First-principles data

r2SCAN run on Ba4MgIn (space group P4/mmm), (110) surface, 9.0 Å film finished: surface energy = 0.40 J/m2
MACE-MPA-0 (machine-learned potential) run on (1 0 1)-oriented In₄CuAu surface (space group P4/mmm, No. 123), 7.4 Å thick finished: surface energy = 0.52 J/m2
r2SCAN run on (112̄3)-oriented Pb₃Ir₂ surface (space group R3̄c, No. 167) finished: surface energy = 0.79 J/m2
r2SCAN run on (112̄0)-oriented rhombohedral copper scandium oxide surface, CuScO₂ termination above CuScO₂ finished: surface energy = 1.21 J/m2
r2SCAN run on (0 1 1)-oriented Nb₆SrO₁₆ surface (space group Amm2, No. 38) (remark: may be polar) finished: surface energy = 0.89 J/m2
r2SCAN+rVV10 run on ZnS2 (space group P63/mmc), (0001) surface finished: surface energy = 0.20 J/m2
r2SCAN+rVV10 run on (0 1 0)-oriented C₆H₁₄N₄ surface (space group C2/c, No. 15) finished: surface energy = 0.14 J/m2
r2SCAN run on PbZrO3 (space group R3c), (01-12) surface finished: surface energy = 1.11 J/m2
r2SCAN run on (2 2 1)-oriented lithium orthogermanate surface (space group Cmcm, No. 63), a half-occupied layer of Li termination above Li, 2 O (out of LiO₂), Li (out of LiO₂), O, Li, GeO, a half-occupied layer of Li and GeO finished: surface energy = 0.84 J/m2
r2SCAN+rVV10 run on (101̄7)-oriented La₄CaO₂N₃ surface (space group R3̄m, No. 166) finished: surface energy = 1.05 J/m2
r2SCAN+rVV10 run on (1 1 0)-oriented In₃₁PtTe₁₆Se₃₂ surface (space group Cm, No. 8) finished: surface energy = 0.51 J/m2
PET-OMat-S (machine-learned potential) run on (1 1 0)-oriented CuAgSc₄ surface (space group P4/mmm, No. 123), 9.1 Å thick finished: surface energy = 0.96 J/m2
r2SCAN+D4 run on Mg2Cd3Se2Te3 (space group I-4m2), (100) surface, 8.9 Å film finished: surface energy = 0.41 J/m2
r2SCAN run on (202̄1)-oriented Cd₄SrLi surface (space group P6̄m2, No. 187) finished: surface energy = 0.71 J/m2
r2SCAN run on (0 0 1)-oriented GaFeMn surface (space group P4/nmm, No. 129) finished: surface energy = 1.52 J/m2
r2SCAN run on (1 1 2)-oriented BeAg₂GeS₄ surface (space group I4̄2m, No. 121) (remark: may be polar) finished: surface energy = 0.50 J/m2
r2SCAN run on (101̄0)-oriented AuPd₂Ba surface (space group R3̄m, No. 166), 8.0 Å thick finished: surface energy = 1.08 J/m2
r2SCAN run on (1 2 0)-oriented orthorhombic lithium selenogallate surface finished: surface energy = 0.43 J/m2
r2SCAN run on (101̄1)-oriented Zn₂SrAs₂ surface (space group P3̄m1, No. 164), Zn termination above As finished: surface energy = 0.43 J/m2
EAM (force field) run on (0 0 1)-oriented Ni₆PdFe₃ surface (space group P2₁/m, No. 11), 8.2 Å thick finished: surface energy = 1.86 J/m2
r2SCAN+rVV10 run on Zr3FeAl3Si2 (space group P-62m), (10-10) surface, 5.7 Å film finished: surface energy = 1.84 J/m2
MS1 run on (1 0 0)-oriented Pb₂AgClBr₄ surface (space group C2/m, No. 12), 11.9 Å thick (remark: doubtful: it includes the strain energy of another functional's geometry) finished: surface energy = 0.11 J/m2
r2SCAN+rVV10 run on (1 1 0)-oriented Ru₂Ca₂O₇ surface (space group Fd3̄m, No. 227) finished: surface energy = 1.54 J/m2
r2SCAN run on (1 0 0)-oriented Ti₃P surface (space group I4̄, No. 82) finished: surface energy = 2.19 J/m2
r2SCAN+rVV10 run on Li2CuSn2 (space group I41/amd), (001) surface finished: surface energy = 0.94 J/m2
r2SCAN run on ScNi (space group Pm-3m), (110) surface, no spin finished: surface energy = 1.45 J/m2
r2SCAN+rVV10 run on (0 1 0)-oriented VMn₂O₅ surface (space group Pnma, No. 62) finished: surface energy = 0.83 J/m2
r2SCAN run on (1 1 0)-oriented half-Heusler SnIrNb surface finished: surface energy = 2.20 J/m2
r2SCAN run on (101̄2)-oriented GaCr₃W₂ surface (space group P3̄m1, No. 164) finished: surface energy = 3.04 J/m2
r2SCAN run on (1 1 1)-oriented Cu₈As surface (space group I4/mmm, No. 139) finished: surface energy = 1.30 J/m2
PBEsol run on (112̄0)-oriented ZrHf₂N₂ surface (space group R3m, No. 160), 11.2 Å thick finished: surface energy = 2.48 J/m2
r2SCAN run on (0 1 0)-oriented Mo₃Nb₂Ta surface (space group Amm2, No. 38), 8.0 Å thick finished: surface energy = 3.19 J/m2